DFT results

WNaS4 in No. 3; r²SCAN+rVV10; unit-cell volume (24 atoms): 535.7 Å³
MgLa2 in Cmcm; MACE-MPA-0 (machine-learned potential); unit-cell volume (Z = 4): 394.2 Å³
Mn2SrF6 in No. 162; HSE06; unit-cell volume (Z = 1): 138.8 Å³
LaYAl2O6 in R32; PBE; unit-cell volume (hexagonal axes, Z = 3): 323.7 Å³
Mo2SrO4 in No. 127; r²SCAN; unit-cell volume: 518.7 Å³; number of formula units Z: 6
HfLu3N4 in No. 65; r²SCAN; unit-cell volume: 204.2 Å³; number of formula units Z: 2
CdSiAsP in No. 24; PBEsol; unit-cell volume: 357.1 Å³; number of formula units Z: 4
Cs2SeS2 in No. 36; r²SCAN+rVV10; unit-cell volume (Z = 4): 680.4 Å³; volume per atom: 34.02 Å³
Be2LaSi2 in No. 139; r²SCAN; unit-cell volume (10 atoms): 161.0 Å³; volume per atom: 16.10 Å³
SnLi2Se3 in No. 148; r²SCAN+rVV10; unit-cell volume (hexagonal axes): 743.8 Å³; number of formula units Z: 6
Tl3AsS3 in No. 160; r²SCAN+rVV10; unit-cell volume (hexagonal axes): 554.4 Å³; number of atoms in the cell: 21; volume per atom: 26.40 Å³
CsAsF4 in C2; r²SCAN; unit-cell volume: 252.6 Å³; number of atoms in the cell: 12
In2Al4As5Sb in P3m1; PBEsol; unit-cell volume (12 atoms): 307.8 Å³
SrCa2In2N4 in Pnnm; r²SCAN; unit-cell volume: 302.9 Å³; number of formula units Z: 2
TiSi2C3 in No. 156; optB88-vdW; unit-cell volume (12 atoms): 136.6 Å³
Ag2PtPd in No. 22; r²SCAN; unit-cell volume (16 atoms): 256.9 Å³; volume per atom: 16.06 Å³